Ca2Sb (I4/mmm) | PET-OMAD-S (machine-learned potential) | standard entropy at 298.15 K: 117.54 J/(mol K)
LiPSr (P63/mmc) | PBEsol | standard entropy at 298.15 K: 87.51 J/(mol K)
As2BGa (P-4m2) | PET-OMAD-S (machine-learned potential) | standard entropy at 298.15 K: 101.76 J/(mol K)
2H-CuO2Sc | PBEsol | standard entropy at 298.15 K: 90.48 J/(mol K)
Cu3Ni (P-6m2) | PBEsol | standard entropy at 298.15 K: 121.08 J/(mol K)
GeMgN2 (R3m) | PET-OMAD-S (machine-learned potential) | standard entropy at 298.15 K: 60.92 J/(mol K)
AlGa2N3 (P3m1) | PET-OMAD-S (machine-learned potential) | standard entropy at 298.15 K: 88.44 J/(mol K)
HfSSi (P4/nmm) | PET-OMAD-S (machine-learned potential) | standard entropy at 298.15 K: 76.68 J/(mol K)
BeCdZnTe3 (P3m1) | PBEsol | standard entropy at 298.15 K: 233.64 J/(mol K)
2H-SiC (P63mc) | PET-OMAD-S (machine-learned potential) | standard entropy at 298.15 K: 17.198 J/(mol K) [measured: SiC (α, P63mc): standard entropy = 16.6 J/(mol K) (298 K)]
CuW (P4/nmm) | PBEsol | standard entropy at 298.15 K: 70.66 J/(mol K)
Mo2Ti (I4/mmm) | PET-OMAD-S (machine-learned potential) | standard entropy at 298.15 K: 83.31 J/(mol K)
2H-Si | PET-OMAD-S (machine-learned potential) | standard entropy at 298.15 K: 20.67 J/(mol K) [measured: Si (Fd-3m): standard entropy = 18.81 J/(mol K) (298 K)]
Ru, under 3 GPa pressure | PBEsol | standard entropy at 298.15 K: 27.07 J/(mol K) [measured: Ru (close-packed hexagonal, P63/mmc) at ambient pressure: standard entropy = 6.82 cal/(mol K)]
hcp Mg (P63/mmc), under 2 GPa pressure | PET-OMAD-S (machine-learned potential) | standard entropy at 298.15 K: 29.64 J/(mol K) [measured: Mg (hcp (A3), P63/mmc) at ambient pressure: standard entropy = 32.68 J/(mol K) (298 K)]
AlNaSi (P4/nmm), under 4 GPa pressure | PET-OMAD-S (machine-learned potential) | standard entropy at 298.15 K: 77.43 J/(mol K)
Pb2S2SeSn (P-3m1) | PET-OMAD-S (machine-learned potential) | standard entropy at 298.15 K: 283.86 J/(mol K)
Sc3GaN4 (I4/mmm) | PET-OMAD-S (machine-learned potential) | standard entropy at 298.15 K: 140.80 J/(mol K)
KO2Sc (R-3m) | PBEsol | standard entropy at 298.15 K: 82.16 J/(mol K)
4H-Ge (P63/mmc), started as P63/mmc | PET-OMAD-S (machine-learned potential) | standard entropy at 298.15 K: 33.02 J/(mol K) [measured: Ge (diamond, Fd-3m): standard entropy = 31.11 J/(mol K) (298 K)]
AlGaN3Sc (P3m1) | PET-OMAD-S (machine-learned potential) | standard entropy at 298.15 K: 94.92 J/(mol K)
CNTaTi (P4/mmm) | PBEsol | standard entropy at 298.15 K: 72.56 J/(mol K)
PbSnS2 (R-3m) | PBEsol | standard entropy at 298.15 K: 172.48 J/(mol K)
AgAl (P-3m1) | PET-OMAD-S (machine-learned potential) | standard entropy at 298.15 K: 71.32 J/(mol K)
AlNi (R-3m) | PET-OMAD-S (machine-learned potential) | standard entropy at 298.15 K: 52.74 J/(mol K) [measured: AlNi (CsCl type, Pm-3m): standard entropy = 12.93 cal/(mol K) (298 K)]
INSr2 (R-3m) | PBEsol | standard entropy at 298.15 K: 148.24 J/(mol K)
YAu2 (I4/mmm) | PET-OMAD-S (machine-learned potential) | standard entropy at 298.15 K: 136.20 J/(mol K)
NiAs-type AsTi | PBEsol | standard entropy at 298.15 K: 57.88 J/(mol K)
C2MoV (P-3m1) | PET-OMAD-S (machine-learned potential) | standard entropy at 298.15 K: 58.68 J/(mol K)
AlCl3 (R-3c) | PET-OMAD-S (machine-learned potential) | standard entropy at 298.15 K: 111.88 J/(mol K) [measured: AlCl3 (hexagonal): standard entropy = 110.7 J/(mol K) (298 K)]
omega-phase Ti, under 12 GPa pressure | PBEsol | standard entropy at 298.15 K: 27.77 J/(mol K) [measured: Ti (P63/mmc) at ambient pressure: standard entropy = 30.63 J/(mol K) (298.15 K)]
RhRu (P-3m1) | PBEsol | standard entropy at 298.15 K: 58.00 J/(mol K)